First-principles data

Compound & Space group & Method & Reflectance at 450 nm [%] & Reflectance at 550 nm [%] & Reflectance at 633 nm [%] & Reflectance at 650 nm [%] \\
\hline
orthorhombic Ag3In & #59 & r²SCAN & 61 & 63 & 84 & 85 \\
orthorhombic Eu2CdAs2 & #36 & r2SCAN+rVV10 & 38 & 32 & 32 & 31 \\
trigonal EuZn2P2 & #164 & r²SCAN & 39 & 37 & 33 & 33 \\
rhombohedral CaPd4ZnGa2 & #166 & r²SCAN & 44 & 59 & 67 & 68 \\
trigonal Sc2CH2 & #164 & r²SCAN & 32 & 43 & 35 & 35 \\
tetragonal RhAu5Zn8 & #82 & r²SCAN & 73 & 76 & 77 & 76 \\
tetragonal FeCoNi2 & #139 & r²SCAN & 61 & 65 & 63 & 63 \\
PdAuZn6 & C2/m & r²SCAN & 62 & 71 & 74 & 74 \\